{"compound": "Sc8CuAg2", "space_group": "C2/m", "method": "r2SCAN", "shear modulus G [GPa]": 35.8, "Young's modulus of elasticity [GPa]": 92.1, "Poisson ratio": 0.28, "theoretical density [g/cm³]": 4.45, "K [GPa]": 71.1, "elastic anisotropy index Aᵁ": 0.29}
{"compound": "Mg14AgIn", "space_group": "P4/mmm", "method": "r2SCAN", "shear modulus G [GPa]": 15.1, "Young's modulus of elasticity [GPa]": 40.5, "Poisson ratio": 0.34, "theoretical density [g/cm³]": 2.67, "K [GPa]": 42.8, "elastic anisotropy index Aᵁ": 7.8}
{"compound": "alpha-ZrSi", "space_group": "Pnma", "method": "PBEsol", "shear modulus G [GPa]": 100, "Young's modulus of elasticity [GPa]": 246}
{"compound": "KBePO4", "space_group": "Pna21", "method": "r2SCAN", "shear modulus G [GPa]": 40, "Young's modulus of elasticity [GPa]": 98}
{"compound": "α-sodium metavanadate", "method": "r2SCAN", "shear modulus G [GPa]": 20.6, "Young's modulus of elasticity [GPa]": 52.0, "Poisson ratio": 0.26, "theoretical density [g/cm³]": 2.92, "K [GPa]": 33.3, "elastic anisotropy index Aᵁ": 1.5, "experiment": "density 2.91 g/cm³ (α, monoclinic, single crystal, calculated from measured cell, X-ray density)"}
{"compound": "LaCo6Si6", "space_group": "P6/mmm", "method": "r2SCAN", "shear modulus G [GPa]": 107, "Young's modulus of elasticity [GPa]": 269, "Poisson ratio": 0.26, "theoretical density [g/cm³]": 6.71, "K [GPa]": 182, "elastic anisotropy index Aᵁ": 0.46}
{"compound": "YFeSi2", "space_group": "P2_1/m", "method": "r2SCAN", "shear modulus G [GPa]": 75.6, "Young's modulus of elasticity [GPa]": 182, "Poisson ratio": 0.20, "theoretical density [g/cm³]": 5.12, "K [GPa]": 102, "elastic anisotropy index Aᵁ": 0.37}
{"compound": "SrPtIn", "space_group": "Pnma", "method": "r2SCAN", "shear modulus G [GPa]": 28, "Young's modulus of elasticity [GPa]": 74}
{"compound": "CuC2NH2Br", "space_group": "P-1", "method": "r2SCAN+rVV10", "shear modulus G [GPa]": 6.8, "Young's modulus of elasticity [GPa]": 18.3, "Poisson ratio": 0.34, "theoretical density [g/cm³]": 3.29, "K [GPa]": 18.1, "elastic anisotropy index Aᵁ": 6.8}
{"compound": "MoAl5", "space_group": "P321", "method": "r2SCAN", "shear modulus G [GPa]": 101, "Young's modulus of elasticity [GPa]": 242, "Poisson ratio": 0.20, "theoretical density [g/cm³]": 4.22, "K [GPa]": 132, "elastic anisotropy index Aᵁ": 0.05, "experiment": "MoAl5 (phase not stated): density 3.981 g/cm³ (X-ray)"}
{"compound": "Pt11AlGe24", "space_group": "P2/m", "method": "r2SCAN", "shear modulus G [GPa]": 57, "Young's modulus of elasticity [GPa]": 146}
{"compound": "Ni3AuH", "space_group": "Pm-3m", "method": "r2SCAN", "shear modulus G [GPa]": 76, "Young's modulus of elasticity [GPa]": 201}